According to r2SCAN with the coupling to phonons, HgIn4Te3 in P2/c has an electronic specific heat coefficient γ calculated with r2SCAN of 10.36 mJ/(mol K²). According to r2SCAN with the coupling to phonons, ScW2C3 in P6_3/mmc has an electronic specific heat coefficient γ calculated with r2SCAN of 8.89 mJ/(mol K²). At the r2SCAN with the coupling to phonons level, La4HgTe3 in Cmmm shows an electronic specific heat coefficient γ calculated with r2SCAN of 9.29 mJ/(mol K²). At the r2SCAN with the coupling to phonons level, AcSi3 in P63/mmc shows an electronic specific heat coefficient γ calculated with r2SCAN of 5.40 mJ/(mol K²). At the r2SCAN with the coupling to phonons level, ZnGaAl in P3m1 shows an electronic specific heat coefficient γ calculated with r2SCAN of 4.23 mJ/(mol K²). At the r2SCAN with the coupling to phonons level, HfCuSiAs in P4/nmm shows an electronic specific heat coefficient γ calculated with r2SCAN of 1.62 mJ/(mol K²). At the r2SCAN with the coupling to phonons level, CuIn2Se4 in I-4 shows an electronic specific heat coefficient γ calculated with r2SCAN of 15.59 mJ/(mol K²). According to r2SCAN with the coupling to phonons, Tb4N3 in I4/mmm has an electronic specific heat coefficient γ calculated with r2SCAN of 6.56 mJ/(mol K²).